Computed values

[PBE] BiCa2LaO6 (P21): magnetization M = 0.00 μB per atom
[VASP (PBE, rigid bands)] H|Si5|Br at +0.5% strain with 20×10¹² electrons per cm²: electric-field-induced change in E_g = -125 meV, CET = 1.80 nm
[PBEsol] O3-NaO2Rh (R-3m): lowest optical-branch frequency at the BZ center (negative for an imaginary mode) = 175.2 cm-1, mean κ_lat (T = 300 K) = 36.85 W/(m K), phonon thermal conductivity perpendicular to the c-axis at room temperature = 51.25 W/(m K), isotropic average of the lattice thermal conductivity tensor at room temperature in the absence of isotopic disorder = 36.90 W/(m K)
[PBEsol0] B1 FLi, (111) plane strained biaxially by -1%: calculated energy gap = 12.23 eV [lab value: unstrained FLi (Fm-3m): band gap 13.6 eV (direct, at zone centre)]
[PET-OMat-S+D3(BJ) (machine-learned potential)] S3Se3Sn2Ti (P3m1): lowest optical-branch frequency at the BZ center (negative for an imaginary mode) = 22.34 cm-1
[HSE06] SrMnInH6 (F-43m): calculated energy gap = 1.86 eV
[r²SCAN+rVV10] FeRbS2 (C2/c): effective mass of electrons = 4.72 m0
[TASK] MoSTe (R3m), at 2 GPa: directionally averaged hole effective mass (harmonic mean) = 0.710 m0
[r²SCAN+D4] GeLuTe4 (Cmcm): calculated energy gap = 0.00 eV
[HSE06@PBE] F6GeKRb (P3m1), (11-20) surface plane, 5.9 Å thin film: calculated min. direct gap = 7.662 eV
[vdW-DF3-opt2] PdSSe (P-1): crystal density = 5.94 g/cm³, decomposition energy (negative if stable) = 38 meV per atom
[PBEsol] α-B6O, (0001) plane strained biaxially by -3%: lowest optical-branch frequency at the BZ center (negative for an imaginary mode) = 374.6 cm-1, mean κ_lat (T = 300 K) = 283.6 W/(m K), phonon thermal conductivity perpendicular to the c-axis at room temperature = 317.1 W/(m K), c-axis κ_lat at room temperature = 216.7 W/(m K), isotropic average of the lattice thermal conductivity tensor at room temperature in the absence of isotopic disorder = 325.4 W/(m K)
[r²SCAN] Sb3SnZr5 (Amm2): magnetization M = 0.00 μB per atom
[r²SCAN+rVV10] Cu2ZnZr (Fm-3m), (111) surface plane: E_surf = 2.20 J/m2
[PBEsol] C3TaZr2 (I4/mmm): length of lattice vector a = 3.247 angstrom, cell length c = 13.75 angstrom, crystal density = 9.153 g/cm³, mean nearest-neighbor separation = 2.251 angstrom
[PBEsol] C2Ge2Si3Ta (Pm): density of states within about 0.4 eV of the Fermi energy = 0.216 states/eV per atom
[PBEsol] F6Rb2Si (P-3m1): magnetization M = 0.00 μB per atom
[PBEsol] wurtzite ZnS (P63mc), +0.75% biaxial strain in the (0001) plane: lowest optical-branch frequency at the BZ center (negative for an imaginary mode) = 69.12 cm-1, mean κ_lat (T = 300 K) = 39.83 W/(m K), phonon thermal conductivity perpendicular to the c-axis at room temperature = 39.85 W/(m K), c-axis κ_lat at room temperature = 39.81 W/(m K), isotropic average of the lattice thermal conductivity tensor at room temperature in the absence of isotopic disorder = 45.03 W/(m K) [lab value: unstrained ZnS (phase not stated): thermal conductivity 0.27 W/(cm K) (300 K, pulse method); unstrained ZnS (sphalerite, F-43m): thermal conductivity 26.6 W/(m K) (single crystal, 273 K); unstrained ZnS (wurtzite, P63mc): thermal conductivity 27 W/(m K) (in the basal plane)]
[PBEsol] HfNbC2 (P-3m1): C13 = 110.2 GPa, C33 = 660.0 GPa, C44 = 114.0 GPa, Drude plasma energy ħω_p averaged over directions = 4.644 eV, bare in-plane plasma frequency ω_p,ab = 4.863 eV, free-carrier plasma energy in the c direction = 4.172 eV
[r²SCAN] O5PTa (Cc): crystal density = 5.45 g/cm³, decomposition energy (negative if stable) = 20 meV per atom, cohesion energy = 6.44 eV per atom
[r²SCAN+rVV10] CaSnF5 (P-1): magnetization M = 0.00 μB per atom
[r²SCAN+rVV10] KInBr2 (R-3m): crystal density = 3.68 g/cm³, decomposition energy (negative if stable) = 46 meV per atom, cohesion energy = 2.95 eV per atom
[r²SCAN] AsNa6Pd2 (P-62m): E_f = -0.15 eV per atom
[r²SCAN] Mg3(BO3)2 (Pnnm): maximum eigenvalue of the hole effective-mass tensor = 15.9 m0, splitting between the top two valence bands at the VBM = 0.08 eV, smallest splitting between the lowest and next conduction bands near the conduction band minimum = 0.88 eV, smallest energy separation to the next band among states near the valence band maximum = 0.00 eV, energy of the lowest opposite-spin conduction state above the conduction band minimum = 0.00 eV, magnitude of the exchange splitting of the valence band edge = 0.00 eV
[PBE] Nb3Ta2 (R-3m) (remark: doubtful: it includes the strain energy of another functional's geometry): E_f = 0.02 eV per atom
[PBEsol, harmonic] F2OTh (I41/amd): minimum PBEsol ω_opt at Γ (< 0 if imaginary) = 23 cm-1, highest zone-centre vibrational frequency in PBEsol neglecting LO–TO splitting = 585 cm-1, lowest phonon frequency at cell-doubling q-points (PBEsol, negative if imaginary) = -33 cm-1, largest imaginary phonon frequency from PBEsol (shown as negative, 0 if none) = -33 cm-1, highest phonon frequency calculated with PBEsol = 585 cm-1
[r²SCAN] CsCl-type OsSi: room-temperature resistivity = 4.5 micro-ohm cm
[HSE06] KLiSe (P4/nmm): calculated min. direct gap = 3.542 eV
[PBEsol] C2GeTa (R3m): bulk modulus K = 181 GPa
[PBE] Fe2CoNi (P4/mmm): length of lattice vector a = 2.914 angstrom, crystal density = 8.207 g/cm³, mean nearest-neighbor separation = 2.471 angstrom
[our DFT code (r²SCAN)] MoSe2 with 10^17.5 phosphorus dopant atoms per cubic centimetre, synthesized at 1025 °C with the anion share set to 0.7 (remark: in holes, at the solubility limit): log₁₀(doping limit/cm⁻³) = 18.42
[r²SCAN, quasi-harmonic to first order] ThS2 (Fm-3m): r2SCAN-calculated average linear thermal expansivity at room temperature = 9.5 ppm/K, average linear thermal expansion coefficient from 300 to 1000 K calculated with r2SCAN = 10.0 ppm/K, average Grüneisen parameter at room temperature (r2SCAN) = 1.72